Calculated properties

Formula	Symmetry	Case	Functional	Theoretical band-gap energy [eV]
Sr3Al2As4	C2/c, no. 15	-0.75% biaxial strain in the (100) plane	TASK	2.2
Si5C3	P-4m2, no. 115	-	PBEsol	0.0
Y2ZrN3	P-3m1, no. 164	at 4 GPa	HSE12s	0.0
FrYbCl3	Pm-3m	-	HSE06	2.9
Zr2TaFe8Al	R3m, no. 160	-	r2SCAN	0.0
EuAl2S4	Fddd	-	HSE06	2.9
ScNb2O6	P21/c	(001) surface, 11.3 Å film	HSE06	1.7
MnScInTe3	P21/m	-	HSE06	0.8
LaPdGa2Al4	P4/mmm, no. 123	-	WC	0.0
TiMo2VSi4	Pmm2, no. 25	-	r2SCAN+D3(BJ)+SOC	0.0
HfPdAgZn	F-43m	-	r2SCAN	0.0
ordered Ge0.4Si0.6	Imma, no. 74	-2% biaxial strain in the (010) plane	GFN1-xTB (tight binding)	0.0